First-principles data

At the LDA level, D022 titanium trialuminide shows a volume of the unit cell (Z = 2) of 121.4 Å³.
According to r2SCAN, Ca₂I₂O₂Zn in #12 has a volume of the unit cell of 326.7 Å³ and a number of atoms in the cell of 14.
At the MS1 level, Pb₃SrTa₂O₉ (lead strontium tantalum oxide) in #164 shows a volume of the unit cell (Z = 1) of 239.8 Å³ and a volume per atom of 15.99 Å³.
According to r2SCAN, Ti3Pd2Al in Cmmm has a volume of the unit cell of 187.4 Å³, a number of formula units Z of 2 and a volume per atom of 15.62 Å³.
According to PET-OMat-S (machine-learned potential), intermetallic EuAl₄ in #139 has a volume of the unit cell (10 atoms) of 212.7 Å³ and a volume per atom of 21.27 Å³.
At the r2SCAN+rVV10 level, ordered Mg₀.₅Zn₀.₅As in #19 shows a volume of the unit cell (16 atoms) of 328.3 Å³.
According to r2SCAN, CSi7 in Amm2 has a volume of the unit cell of 278.7 Å³ and a number of atoms in the cell of 16.
At the PET-MAD-S 1.6 (machine-learned potential) level, B2 ScRu in Pm-3m shows a volume of the unit cell (Z = 1) of 32.62 Å³.
According to r2SCAN, intermetallic V₃Pd₆Pt₂ in #2 has a volume of the unit cell of 160.9 Å³, a number of formula units Z of 1 and a volume per atom of 14.63 Å³.
According to r2SCAN, ZrCoSi (zirconium cobalt silicide) in #62 has a volume of the unit cell of 177.2 Å³ and a number of atoms in the cell of 12.
At the rVV10 level, C₈H₆N₂O₂Te₄ in #2 shows a volume of the unit cell of 321.2 Å³, a number of formula units Z of 1 and a volume per atom of 14.60 Å³.
According to r2SCAN+U, Co₂Ti₃O₈ (cobalt titanium oxide) in #166 has a volume of the unit cell (hexagonal axes, 39 atoms) of 440.3 Å³.